tetragonal V3O7 (I4/mmm) by r2SCAN meta-GGA => cell volume V 694.8 Å³, number of formula units Z 6
hexagonal Ti4C2AsP (P-6m2) by r2SCAN meta-GGA => cell volume V (8 atoms) 103.4 Å³
rhombohedral Sc2PAs (R-3m) by MACE-MPA-0 (machine-learned potential) => cell volume V (hexagonal axes) 236.2 Å³, number of formula units Z 3, volume per atom 19.69 Å³
orthorhombic RuAs (Pnma) by r2SCAN meta-GGA => cell volume V 121.7 Å³, number of atoms in the cell 8
tetragonal AuBS2 (I-42d) by r2SCAN meta-GGA => cell volume V (Z = 4) 256.2 Å³
monoclinic Pb2SeTe (C2/m) by PET-MAD-S 1.6 (machine-learned potential) => cell volume V 517.1 Å³, number of formula units Z 4
Zr2MoAl3 (P63/mmc) by r2SCAN meta-GGA => cell volume V 215.4 Å³, number of atoms in the cell 12
monoclinic GeSi3O8 (P2/m) by PET-OMAD-S (machine-learned potential) => cell volume V 98.86 Å³, number of formula units Z 1
orthorhombic SmVO3 by CHGNet 0.3.0 (machine-learned potential) => cell volume V (Z = 4) 243.0 Å³
Li2O (P-31m) by r2SCAN meta-GGA => cell volume V (Z = 3) 82.62 Å³, volume per atom 9.180 Å³
La6LuScO2 (Fm-3m) by HSEsol => cell volume V 1056 Å³, number of formula units Z 4
rhombohedral Hf2N (R-3m) by r2SCAN meta-GGA => cell volume V (hexagonal axes) 139.5 Å³, number of formula units Z 3
orthorhombic CaMg2Zr3N6 (Fddd) by r2SCAN meta-GGA => cell volume V (96 atoms) 1155 Å³
ZnCd3S4 (Pm) by r2SCAN meta-GGA => cell volume V (8 atoms) 191.0 Å³, volume per atom 23.87 Å³
NiCo8S8 (Fm-3m) by r2SCAN meta-GGA => cell volume V (68 atoms) 944.5 Å³
rhombohedral Sc4MgPd2Ag (R-3m) by r2SCAN meta-GGA => cell volume V (hexagonal axes, Z = 3) 464.9 Å³, volume per atom 19.37 Å³
monoclinic ordered YSc0.5In1.5N3 (Pm) by GGA-PBE => cell volume V 187.2 Å³, number of atoms in the cell 12, volume per atom 15.60 Å³
NiInGe (F-43m) by r2SCAN meta-GGA => cell volume V 208.4 Å³, number of formula units Z 4, volume per atom 17.37 Å³
Ca3Mg2As3 (P63/mcm) by r²SCAN+rVV10 => cell volume V (Z = 2) 371.0 Å³
rhombohedral Ta2Zr3Al (R32) by GGA-PBEsol => cell volume V (hexagonal axes, Z = 3) 350.3 Å³
orthorhombic Ba3Si4 (Immm) by GGA-PBEsol => cell volume V (Z = 2) 383.7 Å³
tetragonal SrAgO2 (P4/mmm) by SevenNet-l3i5 (machine-learned potential) => cell volume V 62.06 Å³, number of atoms in the cell 4
orthorhombic Nb3WO8 (C222) by DFT-LDA => cell volume V (Z = 2) 267.3 Å³
pyrite-type PbO2 by revM06 => cell volume V (Z = 4) 149.6 Å³